DFT results

- a-Ga–Ge–Sb–Se (12 at.% Ga, 46 at.% Ge, 11 at.% Sb and 31 at.% Se): r2SCAN+rVV10 (remark: a learned potential made the glass; its conductivities tend to be high) Cahill-Pohl minimum thermal conductivity at 300 K 0.44 W/(m K), Cahill-Pohl minimum thermal conductivity at high temperature 0.46 W/(m K), longitudinal speed of sound 3.36 km/s, transverse speed of sound 1.94 km/s
- Ga<sub>5</sub>NiU (space group P4/mmm, No. 123): r2SCAN unscreened plasma energy of free electrons 3.73 eV, least unscreened plasma energy over polarisations 2.26 eV, lowest plasmon 14.81 eV, sunlight absorbed by an opaque piece 41 %, daylight through a 10 nm film 17 %, width of hyperbolic range 0.00 eV
- BP<sub>4</sub>Rh<sub>10</sub> (space group R-3m, No. 166): r2SCAN electrons per atom (filled shells, Rh 4d) 8.2, band centre from the Fermi level (filled shells, Rh 4d) -2.92 eV, electrons per atom (filled shells, B 2p) 2.4, band centre from the Fermi level (filled shells, B 2p) -4.17 eV, electrons per atom (filled shells, P 3p) 3.3, band centre from the Fermi level (filled shells, P 3p) -5.79 eV
- MgCd3Zn2Te6 (space group P3m1): r2SCAN elastic constant C33 81.16 GPa, elastic constant C44 13.17 GPa, Poisson's ratio (Hill average) 0.331, longitudinal speed of sound in a polycrystal 3.447 km/s, transverse speed of sound in a polycrystal 1.732 km/s, elastic Debye temperature 181.1 K
- AlBMg<sub>2</sub>O<sub>5</sub> (space group Pbam, No. 55): r2SCAN elastic constant (C44) 52.2 GPa, elastic constant (C55) 68.9 GPa, elastic constant (C66) 154 GPa
- AlCo<sub>4</sub>Mn<sub>3</sub> (space group I4/mmm, No. 139), (114) face, top layer AlCo4Mn3, then AlCo4Mn3: r2SCAN work function 4.52 eV
- Bi<sub>2</sub>CaCdK<sub>2</sub> (space group Ibam, No. 72): r2SCAN+rVV10 energy above hull 2 meV/atom, cohesive energy 2.40 eV/atom, density 4.95 g/cm³, formation energy with spin-orbit coupling -0.636 eV/atom
- Cl<sub>6</sub>Cu<sub>2</sub>GeRb<sub>2</sub> (space group C2/m, No. 12): HSE06 calculated band gap 2.86 eV
- MoN (space group P6<sub>3</sub>/mmc, No. 194): r2SCAN superconducting gap 1.4 meV, gap spread 57 %, London penetration depth 38 nm, coherence length 61 nm, Sommerfeld coefficient with phonon enhancement 2.8 mJ/(K² mol of formula units), states of both spins at Fermi level 0.34 per eV per atom
- Sc4ZrO (space group C2/c), +4.5% uniaxial strain along [100], other dimensions held: r2SCAN density of states within about 0.4 eV of the Fermi level 1.111 states/eV per atom, energy relative to the unstrained cell 17.36 meV/atom, uniaxial stress, positive in tension 6.045 GPa
- BaO<sub>5</sub>Zr<sub>2</sub> (space group C2/m, No. 12), evaluated at temperature T = 300 K: r2SCAN median speed (heat carriers along the best direction) 2.1 km/s, median lifetime (heat carriers along the best direction) 0.73 ps
- BaCuO<sub>6</sub>Se<sub>2</sub> (space group C2/c, No. 15), evaluated at temperature T = 300 K: r2SCAN frequency below which heat is carried in 100 nm grains (50%) 54 cm-1, frequency below which heat is carried in 100 nm grains (90%) 254 cm-1